DFT results

| Crystal | Space group | Case | Method | Remark | Result |
|---|---|---|---|---|---|
| wurtzite ZnO | P63mc | Ag on Zn's site next to a vacancy of O | PBE0 | - | metastable E(+/0) - E_VBM 2.04 eV; metastable E(0/−) - E_VBM 1.99 eV |
| m-HfO2 | - | substitutional Ta impurity at the Hf site next to a substitutional C impurity at the O site (Ta_Hf–C_O) | r2SCAN | the host may rearrange around C_O–Ta_Hf(+5); C_O–Ta_Hf(+5) may not be converged | metastable E(6+/5+) - E_VBM 0.20 eV |